Simulation summary

cubic perovskite KTaO3, -3.6% biaxial strain in the (001) plane; WC; electron effective mass 0.38 m_0 [expt.: unstrained KTaO3 (perovskite, Pm-3m): electron mass 0.8 m_e (density-of-states, Seebeck coefficient)]